Simulation summary

- Ba4NpTa3O12 (space group Im-3m): r2SCAN meta-GGA magnetic moment per atom 0.00 μB/atom
- MoCaAsO$_{6}$ (space group No. 149): PBEsol+U magnetic moment per atom 0.11 μB/atom
- Tl2CoF4 (space group C2/m): r2SCAN+U magnetic moment per atom 0.00 μB/atom
- Zn$_{2}$TeSe (space group No. 122): r2SCAN+rVV10 magnetic moment per atom 0.00 μB/atom
- FePt6Ni (space group P4/mmm): mBEEF magnetic moment per atom 0.23 μB/atom
- CsZn2(BO3)Cl2 (space group #155): HSE06 hybrid DFT magnetic moment per atom 0.00 μB/atom
- barium zirconium selenide (space group No. 173): r2SCAN meta-GGA magnetic moment per atom 0.00 μB/atom
- MnMo$_{2}$ (space group No. 139), on the lattice of Nb2Mn: r2SCAN+SOC magnetic moment per atom 0.86 μB/atom
- NiMgGe$_{2}$O$_{6}$ (space group No. 15): r2SCAN meta-GGA (remark: the magnetic order is undecided) magnetic moment per atom 0.20 μB/atom
- wurtzite-stannite MgCu$_{2}$SiSe$_{4}$: r2SCAN+rVV10 magnetic moment per atom 0.00 μB/atom
- PuInCdBr$_{6}$ (space group No. 163): r2SCAN+U magnetic moment per atom 0.56 μB/atom
- NiPtCo$_{2}$Fe$_{2}$ (space group No. 183), 1 + 1 superlattice: PBEsol+SOC magnetic moment per atom 1.53 μB/atom